Computed values

According to DFT (r2SCAN), Bi3 Ca1 Pd12 (space group P4/mmm) has an average net Bader charge per Ca atom of 1.33 e, an average net Bader charge per Pd atom of -0.28 e and an average net Bader charge per Bi atom of 0.70 e. According to DFT (r2SCAN), Li4 Np1 S8 U3 (space group R-3m) has an average net Bader charge per Li atom of 0.91 e, an average net Bader charge per U atom of 1.89 e, an average net Bader charge per Np atom of 1.79 e and an average net Bader charge per S atom of -1.39 e. At the r²SCAN+rVV10 level, MnC6H2O4N2·2H2O (space group P-1) shows an average net Bader charge per Mn atom of 1.57 e, an average net Bader charge per C atom of 0.97 e, an average net Bader charge per O atom of -1.28 e, an average net Bader charge per N atom of -1.32 e and an average net Bader charge per H atom of 0.49 e. At the DFT (r2SCAN) level, LiLuSn (space group P63mc) shows an average net Bader charge per Li atom of 0.84 e, an average net Bader charge per Lu atom of 1.48 e and an average net Bader charge per Sn atom of -2.31 e. According to r²SCAN+rVV10, Ag2 Ba1 Sc1 Se4 (space group I222) has an average net Bader charge per Ag atom of 0.32 e, an average net Bader charge per Ba atom of 1.47 e, an average net Bader charge per Sc atom of 1.76 e and an average net Bader charge per Se atom of -0.97 e. According to DFT (r2SCAN), Ca6NiN5 (space group P63/mcm) has an average net Bader charge per Ca atom of 1.42 e, an average net Bader charge per Ni atom of 0.51 e and an average net Bader charge per N atom of -1.80 e. At the DFT (r2SCAN) level, Ba1 O6 Si1 Te1 (space group P312) shows an average net Bader charge per Ba atom of 1.71 e, an average net Bader charge per Si atom of 3.31 e, an average net Bader charge per Te atom of 3.42 e and an average net Bader charge per O atom of -1.41 e. At the r²SCAN+rVV10 level, H1 In1 S1 Se1 (space group Cmc21) shows an average net Bader charge per In atom of 1.27 e, an average net Bader charge per H atom of 0.08 e, an average net Bader charge per Se atom of -0.82 e and an average net Bader charge per S atom of -0.53 e. According to r²SCAN+rVV10, yttrium hypocarbide electride (space group R-3m) has an average net Bader charge per Y atom of 1.34 e and an average net Bader charge per C atom of -2.42 e. According to DFT (r2SCAN), Cu1 Ir4 Si3 Y2 (space group P-4m2) has an average net Bader charge per Y atom of 1.85 e, an average net Bader charge per Ir atom of -1.78 e, an average net Bader charge per Cu atom of 0.08 e and an average net Bader charge per Si atom of 1.12 e. At the DFT (r2SCAN) level, Ge4 Ir3 (space group Pnma) shows an average net Bader charge per Ir atom of -0.75 e and an average net Bader charge per Ge atom of 0.57 e. At the DFT (r2SCAN) level, Mo4 V3 W1 (space group P4/mmm) shows an average net Bader charge per V atom of 0.70 e, an average net Bader charge per W atom of -0.34 e and an average net Bader charge per Mo atom of -0.44 e.